DFT results

r²SCAN+D3(BJ) predicts that LaH2I (R-3m) (+4.5% shear strain between [11-20] and [1-100]) has a lowest q = 0 optical phonon frequency ν_opt (minus sign if imaginary) of 34.96 cm-1. PET-OMAD-S (machine-learned potential) predicts that Ti2TaSi6 (C222, No. 21) has a lowest q = 0 optical phonon frequency ν_opt (minus sign if imaginary) of 109.6 cm-1. rVV10 predicts that C10H8N2S (P-1, No. 2) has a lowest q = 0 optical phonon frequency ν_opt (minus sign if imaginary) of 57.22 cm-1. GGA-PBEsol predicts that Hf2TiSb (P4/mmm) has a lowest q = 0 optical phonon frequency ν_opt (minus sign if imaginary) of 106.2 cm-1. r²SCAN gives Fe2PtPd (P4/mmm) a lowest q = 0 optical phonon frequency ν_opt (minus sign if imaginary) of 107.8 cm-1. r²SCAN gives Ti2NbAu (P4/mmm, No. 123) a lowest q = 0 optical phonon frequency ν_opt (minus sign if imaginary) of 111.8 cm-1. PET-OMat-S (machine-learned potential) predicts that Hf2CSn MAX phase (+4.5% shear strain between [1-100] and [0001]) has a lowest q = 0 optical phonon frequency ν_opt (minus sign if imaginary) of 48.02 cm-1. MACE-MPA-0 (machine-learned potential) predicts that La2O (P63mc) has a lowest q = 0 optical phonon frequency ν_opt (minus sign if imaginary) of 14.85 cm-1. r²SCAN gives TaCr2N (Cmmm, No. 65) a lowest q = 0 optical phonon frequency ν_opt (minus sign if imaginary) of 148.3 cm-1. CAM-B3LYP predicts that Na4H2O2BrCl (Pm, No. 6) (-1% uniaxial strain along [010]) has a lowest q = 0 optical phonon frequency ν_opt (minus sign if imaginary) of 67.80 cm-1. HSE predicts that HfTiAg (P4/nmm) has a lowest q = 0 optical phonon frequency ν_opt (minus sign if imaginary) of 73.55 cm-1. HSEsol predicts that Cd3As2O8 (P-1, No. 2) has a lowest q = 0 optical phonon frequency ν_opt (minus sign if imaginary) of -39.36 cm-1.